First-principles data

At the PET-OMat-S (machine-learned potential) level, tetragonal MgSc₃Mn₂ (space group P4/mmm) (on the lattice of MgSc3Ru2) shows a lowest optical phonon frequency at Γ (imaginary shown as negative) of 87.46 cm⁻¹.

At the r2SCAN level, wurtzite BeO (space group P63mc) (+4.5% shear strain between [1-100] and [11-20]) shows a lowest optical phonon frequency at Γ (imaginary shown as negative) of 334.0 cm⁻¹, a mean electronic dielectric constant ε∞ of 2.951 and an orientationally averaged refractive index in the long-wavelength limit of 1.718. Experimentally, unstrained BeO (P63mc) has an electronic permittivity of 2.9 (from n squared) and a refractive index of 1.718 (powder, fired at 1700 C).

According to PBEsol, tetragonal TaRuNiAl (space group P4mm) has a lowest optical phonon frequency at Γ (imaginary shown as negative) of 134.0 cm⁻¹.

According to PBEsol, rhombohedral NaBiSe₂ (space group R3m) (remark: doubtful) has a lowest optical phonon frequency at Γ (imaginary shown as negative) of 80.86 cm⁻¹, a mean electronic dielectric constant ε∞ of 10.64 and an orientationally averaged refractive index in the long-wavelength limit of 3.262.